Computed values

[r2SCAN with HSE06 band edges] BaZrN2 (barium zirconium nitride) in P4/nmm, nitrogen-site vacancy, site 2c at 0.25 0.25 0.68 (remark: further charges may be stable): photoluminescence linewidth at 300 K for recombination of a valence-band hole with the defect in charge state +1 = 0.33 eV
[r2SCAN+rVV10 with HSE06 band edges] cristobalite-like germanium diselenide in I-42d, vanadium substitutional on germanium: photoluminescence linewidth at 300 K for recombination of a valence-band hole with the defect in charge state -1 = 0.28 eV